When β-Pb<sub>3</sub>V<sub>2</sub>O<sub>8</sub> is calculated with r2SCAN, the volume of the unit cell (26 atoms) is 403.5 Å³ and the volume per atom is 15.52 Å³.
We ran PBEsol on TiVTa2C4 in P2/m and found that its volume of the unit cell is 81.32 Å³, its number of atoms in the cell is 8 and its volume per atom is 10.16 Å³.
When Ba3Zr2S7 in P42/mnm is calculated with HSE06, the volume of the unit cell (Z = 4) is 1279 Å³ and the volume per atom is 26.65 Å³.
When tetragonal ordered Ru<sub>2</sub>Sb<sub>0.5</sub>P<sub>0.5</sub> in P4mm is calculated with r2SCAN, the volume of the unit cell is 91.55 Å³ and the number of atoms in the cell is 6.